{"formula": "Nb2Ru3Sn", "sg": "Cmmm, #65", "xc": "r2SCAN", "reflectance at 450 nm [%]": 58, "reflectance at 550 nm [%]": 59, "reflectance at 633 nm [%]": 58, "reflectance at 650 nm [%]": 57}
{"formula": "CsPu2Cl6", "sg": "C2/m, #12", "xc": "r²SCAN+U", "convex hull distance ΔE_hull [meV per atom]": 16, "mass per unit volume [g/cc]": 3.93}
{"formula": "NaHoS2(10-14) [R-3m] on a germanium(110) [Fd-3m] substrate, fit 2", "xc": "r²SCAN+rVV10 with HSE06 band edges", "remark": "4f levels left out", "valence band offset ΔE_v (positive if lower in Ge) [eV]": -2.08, "conduction band offset ΔE_c (positive if lower in Ge) [eV]": 0.362}
{"formula": "Sc6TaVO2", "sg": "Fm-3m, #225", "xc": "SevenNet-0 (machine-learned potential)", "lowest zone-center optical phonon frequency (negative if imaginary) [cm^-1]": -84.65}
{"formula": "Sr2FeN2", "sg": "C2/m, #12", "xc": "r²SCAN and HSE06", "frequency of the highest polar LO mode [cm^-1]": 674}
{"formula": "C4H8Cd3N6O10S2", "sg": "P21/c, #14", "xc": "r²SCAN + SOC", "spin splitting of the valence band [meV]": 0.00, "coefficient α of the SOC-induced valence-band spin splitting [eV Å]": 0.00, "spin splitting of the conduction band [meV]": 0.00, "spin-splitting parameter α of the conduction band [eV Å]": 0.00}
{"formula": "Hf3Te4", "sg": "C2/m", "xc": "HSE06", "computed band gap [eV]": 0.00}
{"formula": "a-In5Se95 (at.%)", "xc": "r²SCAN+rVV10", "remark": "a learned potential made the glass; its conductivities tend to be high", "300 K min. thermal conductivity (Cahill-Pohl) [W/mK]": 0.23, "Cahill-Pohl lower limit to the thermal conductivity at high T [W/mK]": 0.23, "compressional wave velocity [km s⁻¹]": 1.98, "v_T [km s⁻¹]": 1.06}
{"formula": "Ba3SrAu", "sg": "Cm, #8", "xc": "r2SCAN", "total spin magnetic moment with spin-orbit coupling [μB per formula unit]": 0.21}
{"formula": "Zr6Pd5Au", "sg": "C2/m, #12", "xc": "r2SCAN", "number of electrons in occupied 4d states per Zr atom": 3.0, "occupied Zr 4d band centre relative to E_F [eV]": -2.12, "number of electrons in occupied 4d states per Pd atom": 9.2, "occupied Pd 4d band centre relative to E_F [eV]": -3.70, "number of electrons in occupied 5d states per Au atom": 9.5, "occupied Au 5d band centre relative to E_F [eV]": -5.49}
{"formula": "CrTiVTe4", "sg": "Cm, #8", "xc": "r2SCAN", "C11 [GPa]": 80.1, "C12 [GPa]": 34.0, "C13 [GPa]": 24.3, "C22 [GPa]": 90.8, "C23 [GPa]": 37.6, "C33 [GPa]": 101}
{"formula": "AgAl7", "sg": "P-1, #2", "xc": "r2SCAN", "electric field gradient V_zz at Ag [×10²¹ V/m²]": -0.59, "asymmetry parameter η of the Ag EFG tensor": 0.29}
{"formula": "UH2O4", "sg": "Cmce", "case": "+3% biaxial strain in the (100) plane", "xc": "PBEsol", "lowest zone-center optical phonon frequency (negative if imaginary) [cm^-1]": 49.56, "mean high-frequency relative permittivity": 4.151, "zero-frequency electronic refractive index (directional average)": 2.037, "experiment": "unstrained UH2O4 (β, Pbca): refractive index 1.735 (at 589 nm, least principal value)"}
{"formula": "AgIrCl2F4", "sg": "C2/m", "xc": "r2SCAN", "vibrational Helmholtz free energy at 50 K [meV per atom]": 43, "vibrational Helmholtz free energy at 100 K [meV per atom]": 38, "vibrational Helmholtz free energy at 200 K [meV per atom]": 20, "vibrational Helmholtz free energy at 298 K [meV per atom]": -8, "vibrational Helmholtz free energy at 600 K [meV per atom]": -134, "vibrational Helmholtz free energy at 1000 K [meV per atom]": -359}
{"formula": "BaGa2As2O7", "sg": "R32, #155", "xc": "r2SCAN", "electric field gradient V_zz at Ba [×10²¹ V/m²]": -2.65, "asymmetry parameter η of the Ba EFG tensor": 0.00, "absolute value of the nuclear quadrupole coupling constant of barium [MHz]": 15.1, "max. NQR freq. (Ba) [MHz]": 7.56, "electric field gradient V_zz at Ga [×10²¹ V/m²]": -4.15, "asymmetry parameter η of the Ga EFG tensor": 0.00}
{"formula": "Tl2SnTe3", "sg": "Pnma", "xc": "r2SCAN", "net magnetic moment μ [μB/atom]": 0.00}
{"formula": "Te2Se", "sg": "P63mc", "case": "F on Se's site", "xc": "HSE06", "ε(1+/0) − E_v [eV]": 0.80, "E_c − ε(1+/0) [eV]": 0.00}
{"formula": "SrCa5S6", "sg": "C2/m", "case": "electrons", "xc": "HSE06 + SOC", "Seebeck coefficient (1e+18 cm⁻³ doping, 600 K) [μV/K]": -586, "Seebeck coefficient (1e+19 cm⁻³ doping, 600 K) [μV/K]": -389, "Seebeck coefficient (1e+20 cm⁻³ doping, 600 K) [μV/K]": -200, "Seebeck coefficient (1e+21 cm⁻³ doping, 600 K) [μV/K]": -55}
{"formula": "Ni2IrSi", "sg": "P4/mmm, #123", "xc": "r2SCAN", "ε_1 at 633 nm": -1.6, "imaginary part of the dielectric constant at a wavelength of 633 nm": 35}
{"formula": "CaPd3Bi2", "sg": "C2/m, #12", "xc": "r2SCAN", "worst-axis ρ_0λ [×10⁻¹⁶ Ω m²]": 36.5}
{"formula": "YMnRuC2", "sg": "I-4m2, #119", "xc": "r2SCAN", "NN Mn–C separation [Å]": 2.07, "NN Ru–C separation [Å]": 2.07, "NN Y–C separation [Å]": 2.90}
{"formula": "CaHgO2", "sg": "P63/mmc, #194", "xc": "vdW-DF2", "bulk modulus B [GPa]": 67}
{"formula": "Cd4HfSiO8", "sg": "P2/m, #10", "xc": "DD-RSH-CAM", "computed direct band gap [eV]": 3.649}
{"formula": "a-Al40O60 (at.%)", "case": "vanadium dopant on an Al site", "xc": "HSE06", "remark": "this method failed its lab check; a learned potential made the glass", "σ[ε(+2/+1)] over sites, level referenced to the VBM [eV]": 0.47, "σ[ε(+1/0)] over sites, level referenced to the VBM [eV]": 0.50, "σ[ε(0/-1)] over sites, level referenced to the VBM [eV]": 0.32}